DFT results

We ran r²SCAN on monoclinic Sn2PtLa2 [C2/m, #12] and found that its mean Bader basin volume (La) is 24.3 Å³, its mean Bader basin volume (Pt) is 28.3 Å³ and its mean Bader basin volume (Sn) is 30.3 Å³.

We ran r²SCAN on tetragonal SnRh4La2Ge3 [P-4m2, #115] and found that its mean Bader basin volume (La) is 21.0 Å³, its mean Bader basin volume (Rh) is 20.4 Å³, its mean Bader basin volume (Sn) is 18.9 Å³ and its mean Bader basin volume (Ge) is 16.9 Å³.

When Cs2NiF6 [Fm-3m] is calculated with r²SCAN+U, the mean Bader basin volume (Cs) is 34.6 Å³, the mean Bader basin volume (Ni) is 6.0 Å³ and the mean Bader basin volume (F) is 15.1 Å³.

We ran r²SCAN on orthorhombic TiLaO2N [I2_12_12_1, #24] and found that its mean Bader basin volume (La) is 17.6 Å³, its mean Bader basin volume (Ti) is 7.0 Å³, its mean Bader basin volume (O) is 12.1 Å³ and its mean Bader basin volume (N) is 12.8 Å³.

When MgRhPtGa [F-43m] is calculated with r²SCAN, the mean Bader basin volume (Mg) is 4.8 Å³, the mean Bader basin volume (Rh) is 18.8 Å³, the mean Bader basin volume (Pt) is 22.1 Å³ and the mean Bader basin volume (Ga) is 11.6 Å³.

We ran r²SCAN+rVV10 on monoclinic Tl4OIBr [P2_1/m, #11] and found that its mean Bader basin volume (Tl) is 31.0 Å³, its mean Bader basin volume (O) is 15.2 Å³, its mean Bader basin volume (I) is 44.8 Å³ and its mean Bader basin volume (Br) is 35.1 Å³.

When tetragonal FeCuSe2 [P-42m, #111] is calculated with r²SCAN, the mean Bader basin volume (Cu) is 13.4 Å³, the mean Bader basin volume (Fe) is 12.8 Å³ and the mean Bader basin volume (Se) is 28.6 Å³.

We ran r²SCAN on monoclinic RbLiSO3·2H2O [Cm, #8] and found that its mean Bader basin volume (Rb) is 27.5 Å³, its mean Bader basin volume (Li) is 3.0 Å³, its mean Bader basin volume (H) is 1.8 Å³, its mean Bader basin volume (S) is 13.7 Å³ and its mean Bader basin volume (O) is 18.0 Å³.

We ran r²SCAN on monoclinic AlPd2Ca8 [C2/m, #12] and found that its mean Bader basin volume (Ca) is 19.4 Å³, its mean Bader basin volume (Pd) is 59.0 Å³ and its mean Bader basin volume (Al) is 69.2 Å³.

We ran r²SCAN on monoclinic AuAsP2O8 [C2/m, #12] and found that its mean Bader basin volume (Au) is 31.0 Å³, its mean Bader basin volume (As) is 5.4 Å³, its mean Bader basin volume (P) is 2.8 Å³ and its mean Bader basin volume (O) is 14.4 Å³.

We ran r²SCAN on CaGa4Al [P6/mmm] and found that its mean Bader basin volume (Ca) is 14.1 Å³, its mean Bader basin volume (Ga) is 21.2 Å³ and its mean Bader basin volume (Al) is 15.2 Å³.

When DyCdInCl6 [P-31c] is calculated with r²SCAN+rVV10, the mean Bader basin volume (Dy) is 15.2 Å³, the mean Bader basin volume (Cd) is 15.9 Å³, the mean Bader basin volume (In) is 31.2 Å³ and the mean Bader basin volume (Cl) is 33.5 Å³.

We ran r²SCAN on Pd6CuBi [P4/mmm] and found that its mean Bader basin volume (Pd) is 16.0 Å³, its mean Bader basin volume (Cu) is 11.6 Å³ and its mean Bader basin volume (Bi) is 18.2 Å³.

When Ca5Bi2As [Pnma] is calculated with r²SCAN+rVV10, the mean Bader basin volume (Ca) is 16.3 Å³, the mean Bader basin volume (Bi) is 54.3 Å³ and the mean Bader basin volume (As) is 44.9 Å³.

When CsTl2FeF6 [P21/c] is calculated with r²SCAN+U, the mean Bader basin volume (Cs) is 35.0 Å³, the mean Bader basin volume (Tl) is 30.6 Å³, the mean Bader basin volume (Fe) is 7.3 Å³ and the mean Bader basin volume (F) is 15.7 Å³.

When CsPb(BF4)3 [Cm] is calculated with r²SCAN, the mean Bader basin volume (Cs) is 39.0 Å³, the mean Bader basin volume (Pb) is 19.8 Å³, the mean Bader basin volume (B) is 1.0 Å³ and the mean Bader basin volume (F) is 15.5 Å³.

When rhombohedral Rh2Sr3O6 [R-3c, #167] is calculated with r²SCAN, the mean Bader basin volume (Sr) is 15.8 Å³, the mean Bader basin volume (Rh) is 13.1 Å³ and the mean Bader basin volume (O) is 12.4 Å³.

We ran r²SCAN+rVV10 on triclinic C11H14N2O4 [P-1, #2] and found that its mean Bader basin volume (C) is 9.1 Å³, its mean Bader basin volume (H) is 5.9 Å³, its mean Bader basin volume (O) is 15.8 Å³ and its mean Bader basin volume (N) is 10.0 Å³.

We ran r²SCAN+rVV10 on monoclinic Pb5GeBr12 [C2/m, #12] and found that its mean Bader basin volume (Pb) is 25.3 Å³, its mean Bader basin volume (Ge) is 18.1 Å³ and its mean Bader basin volume (Br) is 38.6 Å³.

We ran r²SCAN on tetragonal AuNiYSi2 [I-4m2, #119] and found that its mean Bader basin volume (Y) is 15.0 Å³, its mean Bader basin volume (Ni) is 14.0 Å³, its mean Bader basin volume (Au) is 22.1 Å³ and its mean Bader basin volume (Si) is 15.8 Å³.

When tetragonal TiLaRbO4 [P4/nmm, #129] is calculated with r²SCAN, the mean Bader basin volume (Rb) is 23.7 Å³, the mean Bader basin volume (La) is 17.9 Å³, the mean Bader basin volume (Ti) is 7.1 Å³ and the mean Bader basin volume (O) is 13.8 Å³.

When spinel Cr2CuSe4 is calculated with r²SCAN, the mean Bader basin volume (Cu) is 14.8 Å³, the mean Bader basin volume (Cr) is 10.6 Å³ and the mean Bader basin volume (Se) is 25.9 Å³.

When RaMgF4 [Cmc21] is calculated with r²SCAN, the mean Bader basin volume (Ra) is 26.4 Å³, the mean Bader basin volume (Mg) is 4.5 Å³ and the mean Bader basin volume (F) is 14.6 Å³.

We ran r²SCAN+rVV10 on cubic AmAgFr2I6 [Fm-3m, #225] and found that its mean Bader basin volume (Fr) is 47.7 Å³, its mean Bader basin volume (Ag) is 19.7 Å³, its mean Bader basin volume (Am) is 22.2 Å³ and its mean Bader basin volume (I) is 50.3 Å³.